DFT-HSE06 gives lanthanum incorporated on the hafnium site in a-Al2HfO5 (mean across sites) (remark: this method missed its lab check; a learned potential made the glass) a vertical level above valence band (charge 0 to -1) of 2.59 eV and a vertical level below conduction band (charge 0 to -1) of 3.11 eV.

DFT-HSE06 predicts that platinum incorporated on the silicon site in a-SiN1.333 (mean across sites) (remark: this method missed its lab check in oxides; a learned potential made the glass) has a vertical level above valence band (charge 0 to -1) of 2.23 eV, a vertical level below conduction band (charge 0 to -1) of 1.98 eV, a vertical level above valence band (charge -1 to -2) of 2.69 eV, a vertical level below conduction band (charge -1 to -2) of 1.52 eV, a vertical level above valence band (charge -2 to -1) of 0.87 eV and a vertical level below conduction band (charge -2 to -1) of 3.36 eV.

DFT-HSE06 predicts that O vacancy in amorphous Y2O3 (mean over sites) (remark: this method missed its lab check; a learned potential made the glass) has a vertical level above valence band (charge +1 to +2) of 2.67 eV, a vertical level below conduction band (charge +1 to +2) of 2.53 eV, a vertical level above valence band (charge -1 to 0) of 3.84 eV and a vertical level below conduction band (charge -1 to 0) of 1.35 eV.

DFT-HSE06 gives Ti on Si's site in amorphous Si2N2O (mean over sites) (remark: this method missed its lab check in oxides; a learned potential made the glass) a vertical level above valence band (charge 0 to -1) of 4.00 eV, a vertical level below conduction band (charge 0 to -1) of 0.69 eV, a vertical level above valence band (charge -1 to 0) of 1.80 eV, a vertical level below conduction band (charge -1 to 0) of 2.89 eV, a vertical level above valence band (charge -2 to -1) of 2.58 eV and a vertical level below conduction band (charge -2 to -1) of 2.20 eV.

DFT-HSE06 predicts that boron in an interstitial position in a-La2O3 (mean across sites) (remark: this method missed its lab check; a learned potential made the glass; only 1 of 4 sites gave a value) has a vertical level above valence band (charge +2 to +3) of 2.40 eV and a vertical level below conduction band (charge +2 to +3) of 2.52 eV.